Formula & Space group & Functional & States at the Fermi level [per eV per atom] \\
\hline
Rb$_{8}$Rh$_{3}$O$_{8}$ & C2/m & r2SCAN+rVV10 & 0.60 \\
CaVSb$_{3}$ & Pbcm & r2SCAN+rVV10 & 0.21 \\